r2SCAN+U run on orthorhombic CuFeO5P (Pnma, No. 62), calculated at 300 K finished: cubic force at classical thermal amplitudes (% of harmonic) = 15, percent 4-phonon contribution to τ⁻¹ of heat-carrying phonons = 12, percentage contribution of tunneling to thermal conductivity = 11
r2SCAN meta-GGA run on tetragonal PtSe (P42/m, No. 84) finished: position of the strongest infrared absorption band = 258 cm-1, intensity of the strongest infrared line = 20.3 km/mol, summed IR intensity ΣI_IR = 88.6 km/mol, frequency of the highest polar LO mode = 261 cm-1
r2SCAN meta-GGA run on Pd8AgAs2 (C2/m) finished: Im ε_inter at ħω = 3 eV = 9.8, Im ε_inter at ħω = 5 eV = 5.8
r2SCAN meta-GGA run on rhombohedral ZnP2N4 (R-3, No. 148) finished: mean phonon frequency ⟨ω⟩ for Zn atoms = 199 cm-1, mean phonon frequency ⟨ω⟩ for P atoms = 582 cm-1, mean phonon frequency ⟨ω⟩ for N atoms = 668 cm-1
r2SCAN meta-GGA run on orthorhombic SnSr6Si2 (Immm, No. 71) finished: average QTAIM atomic volume of Sr = 25.2 Å³, average QTAIM atomic volume of Sn = 66.5 Å³, average QTAIM atomic volume of Si = 44.0 Å³
r2SCAN shifted to the HSE06 gap run on orthorhombic PtP2 (Pnnm, No. 58) finished: calculated blueshift of the absorption onset from the bandgap = 1.18 eV, lowest photon energy with direct absorption coefficient α_dir ≥ 10 μm⁻¹ = 1.98 eV, α_direct at λ = 589 nm = 19 per μm, theoretical maximum power conversion efficiency of a 0.5 μm thick solar cell from direct absorption = 4.8 %
r2SCAN meta-GGA run on monoclinic RuLa2Ba4SbO12 (C2/m, No. 12), neutral O-site vacancy, Wyckoff position 4i (0.09, 0, 0.87), O-rich limit finished: formation enthalpy = 4.26 eV
HSE06 hybrid DFT run on orthorhombic InLi4La (Cmmm, No. 65) finished: elastic-constant Debye temperature T_D = 257.6 K
r2SCAN meta-GGA run on ZnBe3O4 (I-42m), Be and Zn on each other's sites, charge: 0 finished: antisite pair formation energy (nearby sites) = -0.17 eV
r2SCAN meta-GGA run on tetragonal Ga2CoSe4 (I-4, No. 82), calculated at 600 K finished: a-axis κ_ph within one 100 nm crystallite = 2.6 W/(m K), κ_L along b in a single 100 nm grain = 2.6 W/(m K), lattice thermal conductivity κ_L of an individual 100 nm crystallite along the c axis = 3.4 W/(m K)
r2SCAN + spin-orbit coupling run on hexagonal GaCdNd (P-62m, No. 189) (remark: The undoped crystal's own electrons and holes change the coefficient by 10 μV/K or more up to 10²⁰ per cm³ at 300 K, up to 10²¹ at 600 K and up to 10²¹ at 900 K, and the second set's often at heavier doping and lower temperature too. Those values, of which some even have their sign reversed, hang on the overlap, and on giving electrons and holes the same relaxation time. r2SCAN can close a real gap. In the DFT code and without spin-orbit coupling, HSE06 gives these bands no gap) finished: intrinsic S at room temperature = -22 uV/K, intrinsic S at 600 K = -28 uV/K, intrinsic S at 900 K = -24 uV/K
r2SCAN meta-GGA run on monoclinic Cu2Ba2P2Te2O13 (C2/c, No. 15) finished: magnetization M = 0.00 μB/atom
r2SCAN+U+rVV10 run on monoclinic V2MgF12 (P21, No. 4) finished: interlayer sliding barrier = 1.00 meV Å⁻², sliding barrier ΔE_slide (larger value if there are two inequivalent gaps) = 1.00 meV Å⁻²
r2SCAN meta-GGA run on tetragonal Pd4Ni5 (I4/mmm, No. 139) finished: largest atom-resolved magnetic moment = 0.98 μB, spontaneous magnetization = 0.56 T, absolute DOS spin polarization at E_F = 78 %, energy gain of the FM state over the most stable alternative spin configuration = 63 meV per magnetic atom
r2SCAN meta-GGA run on w-BN finished: crystal density = 3.49 g/cm³, decomposition energy (negative if stable) = 78 meV atom⁻¹, cohesive energy = 6.79 eV per atom; vs expt.: density = 3.49 g/cm³ (w-BN, wurtzite-like); BN (phase not stated): cohesive energy = 6.68 eV per atom (bulk 3D crystal)
r2SCAN+rVV10 run on rhombohedral Ba4S3 (R-3m, No. 166) finished: Ba 5p electron count per atom (filled states) = 6.0, DOS-weighted average of E − E_F over occupied Ba 5p states = -14.49 eV, S 3p electron count per atom (filled states) = 5.5, DOS-weighted average of E − E_F over occupied S 3p states = -3.67 eV